Within PET-OMAD-S (machine-learned potential), PtRuSc$_2$ in P4/mmm ((100)-plane biaxial strain: +1%) is found to have a lowest optical phonon at the zone centre (negative if imaginary) of 117.8 cm⁻¹.
Within r2SCAN, CeLu3Ru3 in R3m is found to have an interband ε2 (0.5 eV) of 36, an interband ε2 (0.75 eV) of 33, an interband ε2 (1 eV) of 34, an interband ε2 (1.25 eV) of 29, an interband ε2 (1.5 eV) of 27 and an interband ε2 (2 eV) of 25.
InEuCl$_3$ in Cmcm was studied in r²SCAN+rVV10 (remark: the magnetic order is undecided), where its largest atomic moment equals 6.84 μB, its magnetisation equals 0.55 T and its lead of parallel spins over the best other order equals 0.0 meV per magnetic atom.
Within r²SCAN+rVV10 with HSE06 band edges, F-43m GaSb(100) on Fm-3m LiI(100) is found to have a valence offset (film less substrate) of 2.29 eV and a conduction offset (film less substrate) of -2.06 eV.
Ba$_6$P$_3$O in Cmc2$_1$ was studied in r²SCAN+rVV10 (remark: the magnetic order is undecided), where its largest atomic moment equals 0.04 μB, its magnetisation equals 0.03 T and its size of the spin polarisation at Fermi level equals 70 %.
Y$_2$SrTe$_4$ in P2/m was studied in PBEsol, where its calculated band gap equals 0.5 eV.
HgScC$_2$O$_6$ in P$\bar{1}$ was studied in r2SCAN, where its elastic constant (C24) equals -7.9 GPa, its elastic constant (C25) equals 0.9 GPa, its elastic constant (C26) equals 31.5 GPa, its elastic constant (C34) equals -2.7 GPa, its elastic constant (C35) equals -5.1 GPa and its elastic constant (C36) equals 3.5 GPa.
Mg3HfZr2Ir3In3 in Imm2 was studied in LDA (remark: doubtful), where its mean electron effective mass equals 1.04 m_e.